compound  symmetry  theory  Sommerfeld coefficient [mJ/(mol K²)]
VMnFeGa  P42/mmc  PBEsol+DMFT  20.124
NiCoGe  I4mm  PBEsol+DMFT  7.098